DFT results

| crystal | symmetry | system | method | result |
|---|---|---|---|---|
| Au8Sb | - | (110) film, about 13 Å thick, with Cu for the outermost Au | PBEsol | mean nearest-neighbour distance 2.634 angstrom; thickness t measured between outermost atomic centres 9.745 angstrom; nearest-neighbor distance between a substituted site and the rest of the film 2.553 angstrom |
| orthorhombic Nb2PS10 | P21212, No. 18 | - | r2SCAN+rVV10 | average on-site IFC (Nb) 383 N/m; average on-site IFC (P) 382 N/m; average on-site IFC (S) 181 N/m |